DFT results

We ran HSE06 on SrLiSeF [P4/nmm] and found that its calculated smallest direct band-gap energy E_g,dir is 4.10 eV, its theoretical density is 4.18 g/cm³ and its energy above the convex hull of competing phases is 42 meV per atom.